{"compound": "GaCu2BSe4", "space_group": "I-4", "method": "HSE", "calculated minimum vertical gap between the valence and conduction bands [eV]": 2.11, "calculated E_g (with SOC) [eV]": 2.04}
{"compound": "AgNi2Y3", "space_group": "P4/mmm", "method": "r²SCAN", "Y 4d PDOS per atom integrated over occupied states": 2.2, "E_F-referenced center of mass of the occupied Y 4d partial DOS [eV]": -2.03, "Ni 3d PDOS per atom integrated over occupied states": 8.9, "E_F-referenced center of mass of the occupied Ni 3d partial DOS [eV]": -1.83, "Ag 4d PDOS per atom integrated over occupied states": 9.7, "E_F-referenced center of mass of the occupied Ag 4d partial DOS [eV]": -5.30}